Computed values

Br6 Re1 Tl1 [No. 15] / r²SCAN+rVV10 / magnetisation 0.097 T / spin polarisation at Fermi level 100 %
As1 Mn1 Ru1 [No. 189], (101̄0) surface, Mn-terminated, with As beneath / r2SCAN meta-GGA / surface energy 1.62 J/m2
Cr1 Mg1 Se2 [No. 123], absolute temperature 600 K / r2SCAN meta-GGA (remark: metallic, and in good metals electrons carry most of the heat; the lattice part leaves out scattering by electrons, so may be too high) / lattice thermal conductivity (a) 3.4 W/(m K) / lattice thermal conductivity (b) 3.4 W/(m K) / lattice thermal conductivity (c) 3.0 W/(m K)
C1 Lu2 N1 [No. 166] / G0W0@r²SCAN / lifetime of electrons at 2 eV by G0W0 6.3 fs / inelastic mean free path of electrons at 2 eV by G0W0 5.9 nm / inelastic mean free path of electrons at 5 eV by G0W0 2.2 nm / lifetime of holes at 2 eV by G0W0 3.0 fs / inelastic mean free path of holes at 2 eV by G0W0 0.5 nm
C₆H₉FO₄ [No. 19] / HSE06+D3(BJ) / calculated smallest direct gap 5.998 eV
CoRh4Zn2Sn [P4/mmm] / r2SCAN meta-GGA / net magnetic moment 0.42 μB/atom
Cu3NbSe2S2 [Cmm2], Nb on Cu's site, site 2a at 0 0 0, in the growth that favours it most / r²SCAN with HSE06 band edges / formation energy with Fermi level at valence band top (charge +2) 1.94 eV / formation energy with Fermi level at valence band top (charge +1) 2.15 eV / formation energy with Fermi level at valence band top (charge 0) 3.26 eV / formation energy with Fermi level at valence band top (charge -1) 5.21 eV / formation energy with Fermi level at valence band top (charge -2) 8.05 eV
Al1 I1 Ni1 O6 [No. 102] / r2SCAN meta-GGA / Curie Weiss temperature -41 K
MgCu2Zn4 [R-3m] / PBEsol+D3(BJ) / density of states within about 0.2 eV of the Fermi level 0.193 states/eV per atom
C₁₄H₉Cu₂N₅S₂ [No. 4] / r²SCAN+rVV10 / volume 10.8 Å³/atom
Cu1 F6 Li2 Mg1 [No. 1] / r2SCAN meta-GGA / net magnetic moment 0.10 μB/atom
B1 Co1 N1 Sc1 [No. 129] / r2SCAN meta-GGA / nearest neighbours (B–N) 1.48 Å / nearest neighbours (Co–B) 2.02 Å / nearest neighbours (Sc–N) 2.14 Å